DFT results

rigid-ion Morse (force field) run on high cristobalite (SiO2) finished: unit-cell volume = 408.3 Å³, number of formula units Z = 8, volume per atom = 17.01 Å³
DFT (PBEsol) run on MoNb2TaC4 in No. 8 finished: unit-cell volume = 172.6 Å³, number of atoms in the cell = 16
MACE-MPA-0 (machine-learned potential) run on W2P3 in P-6m2 finished: unit-cell volume (Z = 1) = 77.41 Å³
r2SCAN meta-GGA run on orthorhombic Nb2BaO6 in No. 20 finished: unit-cell volume (72 atoms) = 992.9 Å³
DFT (PBE) run on CaBa3Br8 in No. 221 finished: unit-cell volume = 444.4 Å³, number of formula units Z = 1
EAM (force field) run on B2 PdCu in Pm-3m finished: unit-cell volume = 27.31 Å³, number of atoms in the cell = 2, volume per atom = 13.65 Å³
HSE06 hybrid DFT run on SrBaGe2N4 in No. 82 finished: unit-cell volume = 240.5 Å³, number of atoms in the cell = 16, volume per atom = 15.03 Å³
r2SCAN meta-GGA run on Cu8GeS6 in Pmn21 finished: unit-cell volume (30 atoms) = 473.4 Å³, volume per atom = 15.78 Å³
DFT (PBEsol) run on CuCoTi2 in No. 225 finished: unit-cell volume = 212.3 Å³, number of atoms in the cell = 16
MACE-MPA-0 (machine-learned potential) run on brownmillerite-type In2Sr2O5 finished: unit-cell volume (Z = 4) = 581.9 Å³
rev-vdW-DF2 run on SiF4 in No. 43 finished: unit-cell volume (40 atoms) = 613.0 Å³
r2SCAN meta-GGA run on CsCuBr3 in P63/mmc finished: unit-cell volume (10 atoms) = 307.8 Å³, volume per atom = 30.78 Å³
SevenNet-l3i5 (machine-learned potential) run on gamma-SnF2 finished: unit-cell volume (12 atoms) = 229.3 Å³
PET-OMAD-S (machine-learned potential) run on CaCu2In in P4/mmm finished: unit-cell volume = 74.11 Å³, number of atoms in the cell = 4
PET-OMAD-S (machine-learned potential) run on CdAs2 in No. 98 finished: unit-cell volume (Z = 4) = 297.3 Å³
r2SCAN+rVV10 run on SnIn4Te7 in No. 31 finished: unit-cell volume (24 atoms) = 908.4 Å³